First-principles data

crystal	space group	functional	result
3R-NbS<sub>2</sub>	-	HSE06+D3(BJ)	cell volume (hexagonal axes, Z = 3) 162.2 Å³
MgSc<sub>2</sub>Cd	P4/mmm, #123	LDA	cell volume (4 atoms) 83.16 Å³
InAlSbAs	P3m1, #156	PET-MAD-S 1.6+D3(BJ) (machine-learned potential)	unit cell volume (4 atoms) 113.9 Å³
Zr<sub>2</sub>GaSb<sub>3</sub>	P-4m2, #115	BLYP	unit-cell volume 147.5 Å³; number of atoms in the cell 6
Ru<sub>2</sub>TiAl<sub>3</sub>	Pmmm, #47	PBE	unit cell volume (12 atoms) 173.4 Å³
Sr<sub>2</sub>MgSn<sub>3</sub>	Cm, #8	LDA	unit-cell volume 343.3 Å³; number of atoms in the cell 12
TaGe<sub>2</sub>	Fddd, #70	HSE06	unit cell volume 387.2 Å³; number of atoms in the cell 24; volume per atom 16.13 Å³
Zn<sub>3</sub>P<sub>2</sub>	Ia-3, #206	PBEsol	unit-cell volume (Z = 16) 1431 Å³
Sr<sub>2</sub>SnTiO<sub>6</sub>	P4/mmm, #123	PBEsol	conventional cell volume 125.9 Å³; number of atoms in the cell 10; volume per atom 12.59 Å³
YPt<sub>2</sub>In	P6<sub>3</sub>/mmc, #194	r2SCAN	unit-cell volume (8 atoms) 161.5 Å³; volume per atom 20.19 Å³
Rh<sub>4</sub>Pt<sub>5</sub>	I4/mmm, #139	r2SCAN	cell volume 262.6 Å³; number of atoms in the cell 18
SnCSi14	P-42m	PBEsol	unit-cell volume 307.2 Å³; number of atoms in the cell 16